DFT results

GeNbO (P-421m); DFT (r2SCAN); unit cell volume (Z = 24): 1030 Å³
LaCoGa6 (P4/mmm); DFT (r2SCAN); unit cell volume (Z = 1): 143.2 Å³
In5GaAlP7 (R3m); DFT-PBEsol; unit cell volume (hexagonal axes): 1003 Å³; number of atoms in the cell: 42
Y3Sc2SiTe5 (C2/m); DFT-PBEsol; unit cell volume: 624.1 Å³; number of atoms in the cell: 22
Fe3O4 (F-43m); DFT-PBE; unit cell volume: 606.5 Å³; number of atoms in the cell: 56; volume per atom: 10.83 Å³
Sr3Hg (Fm-3m); DFT-PBE (remark: doubtful); unit cell volume: 652.0 Å³; number of atoms in the cell: 16; volume per atom: 40.75 Å³
CuAl4 (Immm); EAM (force field); unit cell volume: 143.1 Å³; number of atoms in the cell: 10
CaAg3Ga (I4mm); MS1; unit cell volume (10 atoms): 209.7 Å³
Ta5Rh (Cmmm); PET-OMAD-S (machine-learned potential); unit cell volume: 202.8 Å³; number of atoms in the cell: 12; volume per atom: 16.90 Å³
CeSiO (R-3m); DFT (r2SCAN); unit cell volume (hexagonal axes): 335.5 Å³; number of formula units Z: 6
La2Zn2O5 (Pnma); hybrid DFT (HSE06); unit cell volume: 502.2 Å³; number of atoms in the cell: 36
TiIr (Cmmm); GAM; unit cell volume (Z = 4): 119.4 Å³